DFT results

We ran DFT (PBEsol) on CaAg$_3$Ga$_2$ in Cmmm, orthorhombic and found that its cell volume is 227.8 Å³, its number of atoms in the cell is 12 and its volume per atom is 18.98 Å³.
When AlN in P4$_2$/mnm, tetragonal is calculated with PET-OMat-S (machine-learned potential), the cell volume (Z = 4) is 88.59 Å³ and the volume per atom is 11.07 Å³.